Crystal, Space group, Functional, Result, measured
AuF2, Cmce, HSE, calculated smallest valence-to-conduction band separation at the same k-point 2.49 eV; calculated Eg^SOC 2.10 eV, -
Mo₃Ba₆O₁₄, P3, HSE, calculated smallest valence-to-conduction band separation at the same k-point 1.40 eV, -
In₂SrBa₂Se₆, C2/m, HSE, calculated smallest valence-to-conduction band separation at the same k-point 2.15 eV; calculated Eg^SOC 2.03 eV, -
chalcopyrite GaInAs₂, -, HSE, calculated smallest valence-to-conduction band separation at the same k-point 0.85 eV; calculated Eg^SOC 0.73 eV, "Ga0.5In0.5As (alloy): band gap = 0.8 eV (polycrystal, 100 K, direct, n = 5e16 to 2.5e18 cm-3, photoconductivity); Ga0.5In0.5As (alloy, F-43m): band gap = 0.72 eV (polycrystal, 300 K, direct, n = 5e16 to 2.5e18 cm-3, photoconductivity)"
wurtzite AlN, -, SCAN, calculated smallest valence-to-conduction band separation at the same k-point 4.95 eV, "band gap = 6.2 eV (wurtzite, 298 K)"
Sn₂Rb₂SeS₂, C2/m, HSE, calculated smallest valence-to-conduction band separation at the same k-point 1.01 eV; calculated Eg^SOC 0.86 eV; calculated minimum vertical band gap in the presence of SOC 0.98 eV, -
CsHg2S2Br, Pmmn, r2SCAN+rVV10, calculated smallest valence-to-conduction band separation at the same k-point 2.88 eV; calculated Eg^SOC 2.76 eV, -
U₃CeTl₂O₁₂, R-3m, HSE, calculated smallest valence-to-conduction band separation at the same k-point 3.54 eV; calculated Eg^SOC 3.15 eV; calculated minimum vertical band gap in the presence of SOC 3.19 eV, -
InAc₂K₃S₆, C2/m, HSE, calculated smallest valence-to-conduction band separation at the same k-point 2.98 eV; calculated Eg^SOC 2.90 eV; calculated minimum vertical band gap in the presence of SOC 2.90 eV, -
PdRb₂Se₂, Immm, HSE, calculated smallest valence-to-conduction band separation at the same k-point 2.48 eV; calculated Eg^SOC 1.82 eV, -
Cu₂ThP₂, P-3m1, HSE, calculated smallest valence-to-conduction band separation at the same k-point 0.98 eV; calculated Eg^SOC 0.35 eV; calculated minimum vertical band gap in the presence of SOC 0.96 eV, -
Ti₄O₇, P1, r2SCAN+U, calculated smallest valence-to-conduction band separation at the same k-point 0.73 eV, -
K3MgIr2O9, P63/mmc, HSE, calculated smallest valence-to-conduction band separation at the same k-point 0.80 eV, -
C₂H₁₄F₂Fe₂N₂O₁₀S₂, P-1, HSE, calculated smallest valence-to-conduction band separation at the same k-point 4.42 eV, -
BiZn₂O₆P, Pnma, HSE, calculated smallest valence-to-conduction band separation at the same k-point 4.67 eV; calculated Eg^SOC 4.22 eV; calculated minimum vertical band gap in the presence of SOC 4.32 eV, -
Li3ScBr4Cl2, C2, r²SCAN, calculated smallest valence-to-conduction band separation at the same k-point 3.61 eV, -